Computed values

Within r2SCAN meta-GGA, Fe1 Ge1 O1 Te1 (P4/nmm) is found to have a N_3d(EF) of Fe in states/(eV·Fe atom) of 0.52, a N_4s(EF) of Ge in states/(eV·Ge atom) of 0.065, a N_4p(EF) of Ge in states/(eV·Ge atom) of 0.12, a N_2p(EF) of O in states/(eV·O atom) of 0.043, a N_5s(EF) of Te in states/(eV·Te atom) of 0.009 and a N_5p(EF) of Te in states/(eV·Te atom) of 0.20.
defect chalcopyrite CdGa2S4 (I-4) (temperature: 300) was studied in r2SCAN meta-GGA, where its r2SCAN BTE lattice thermal conductivity along c at 300 K equals 7.79 W/(m·K).
Co2 Ge1 S4 (Fd-3m) was studied in r2SCAN meta-GGA, where its G equals 29.8 GPa, its modulus of elasticity equals 81.3 GPa, its ν equals 0.36, its volumetric mass density equals 4.61 g/cm^3, its bulk modulus of elasticity equals 100 GPa and its elastic anisotropy (universal index) equals 2.1.
F-43m BP(100) on P63mc AlN(10-10), fit 3 was studied in r²SCAN+rVV10 with HSE06 band edges, where its valence-band edge of BP above that of AlN equals 2.11 eV and its conduction-band edge of BP above that of AlN equals -1.58 eV.
Within optB86b-vdW, Ge5S18 (P2) is found to have a formation energy from the elements of -0.19 eV/atom.
Holes in BiGa2S4 (P4/nnc) was studied in HSE06 with spin–orbit coupling, where its (PF/τ)_max (300 K) equals 10 ×10¹⁰ W/(m K² s), its (PF/τ)_max (600 K) equals 17 ×10¹⁰ W/(m K² s) and its (PF/τ)_max (900 K) equals 20 ×10¹⁰ W/(m K² s).
Co1 La2 Ni1 O6 (P2_1/c) was studied in r²SCAN+U shifted to the HSE06 gap, where its long-wavelength refractive index equals 2.89, its high-frequency dielectric constant equals 8.37, its index of refraction at 589 nm equals 3.76, its long-wavelength Δn equals 0.050, its optical birefringence at 589 nm equals 0.160 and its E_onset (direct absorption, α = 1/μm) equals 1.95 eV.
Sc5MgIn2 (Amm2) was studied in r2SCAN meta-GGA, where its occupation n_3d per Sc atom equals 1.9, its occupied Sc 3d band centre relative to EF equals -1.15 eV, its occupation n_5s per In atom equals 1.3, its occupied In 5s band centre relative to EF equals -5.89 eV, its occupation n_5p per In atom equals 3.0 and its occupied In 5p band centre relative to EF equals -1.99 eV.
Ag16 Cu8 Ir1 O32 P7 (P1) was studied in r2SCAN meta-GGA, where its G equals 19 GPa and its modulus of elasticity equals 51 GPa.
Hf3 P4 (I-43d) was studied in r²SCAN+rVV10, where its formation energy from the elements equals -1.13 eV/atom.
Mo1 Nb14 Ti1 (Cmmm) was studied in r2SCAN meta-GGA, where its magnetic moment per atom equals 0.00 Bohr magnetons per atom.
A neutral Zr antisite on the Sc site (Zr_Sc) (site 1 of 2) in O6 Pb1 Sc2 Zr1 (R3) (70-atom cell) was studied in DFT (PBEsol), where its total spin moment per cell equals 1 μ_B and its largest local magnetic moment (spin contribution) equals 0.132 μ_B.
Within HSE06 hybrid DFT, interstitial H in Cu2MgSnTe4 (I-4) is found to have a transition level ε(0/+) measured from the VBM of 0.69 eV and a transition level ε(0/+) measured down from the CBM of 0.02 eV.
Within r2SCAN meta-GGA, Fe12NiGe3 (Pm-3m) is found to have a volume dependence of the magnetic moment, ∂ln m/∂ln V of 0.69 and a bulk modulus of elasticity of 160 GPa.
Within HSE06 hybrid DFT, MgAg2SiSe4 (I-42m) is found to have a unit-cell parameter a of 5.781 Å, a cell parameter along the c axis of 12.15 Å, a volumetric mass density of 4.777 g/cm^3, an average nearest-neighbor distance ⟨dNN⟩ of 2.421 Å, a distance from selenium to the closest atom in its first coordination shell of 2.288 Å and a longest Se bond length in the first coordination shell of 2.656 Å.
Si incorporated on the Ga sublattice (Si_Ga) (3-fold site) in Ga6 Sr1 (P4/mmm) (1 in 24) was studied in LDA (VWN), where its density of states within about 0.4 eV of the Fermi energy equals 0.299 states/eV per atom.